Simulation summary

1. Pb3TeO4I2 (#38): GGA-PBEsol unit cell volume (20 atoms) 437.4 Å³
2. CuSn2 (#139): GGA-PBE unit cell volume (Z = 2) 132.8 Å³
3. AgTl5O2S (#123): GGA-PBEsol unit cell volume (9 atoms) 242.7 Å³
4. GaMn2YC (#63): r²SCAN unit cell volume (Z = 4) 304.8 Å³
5. Mg2TiAl (P4/mmm): rSCAN unit cell volume (Z = 1) 72.96 Å³, volume per atom 18.24 Å³
6. tulameenite (CuPt2Fe): PET-OMat-S (machine-learned potential) unit cell volume 56.05 Å³, number of atoms in the cell 4, volume per atom 14.01 Å³
7. Cu2MgS2Se (#119): WC unit cell volume 240.7 Å³, number of atoms in the cell 12
8. SnGe2SiTe8 (P-4): LDA unit cell volume (12 atoms) 383.9 Å³
9. Ba2In2O5 (Ima2): SevenNet-l3i5 (machine-learned potential) unit cell volume (36 atoms) 638.5 Å³
10. CuGa2 (#164): WC unit cell volume 44.69 Å³, number of atoms in the cell 3
11. Ga8AuCu2 (#123): r²SCAN unit cell volume (11 atoms) 191.0 Å³, volume per atom 17.36 Å³
12. Cd4Zn3S7 (Imm2): Stillinger-Weber (force field) unit cell volume 633.1 Å³, number of atoms in the cell 28
13. Cd5S4Se (Immm): LDA unit cell volume (20 atoms) 399.5 Å³
14. PrYH6 (P4/mmm): PBEsol+U unit cell volume (8 atoms) 73.05 Å³
15. PbBi3Ge5O14(AsO4) (P1): r2SCANh unit cell volume (56 atoms) 852.9 Å³
16. Au4Mg2Y3 (#38): r²SCAN unit cell volume (Z = 2) 397.3 Å³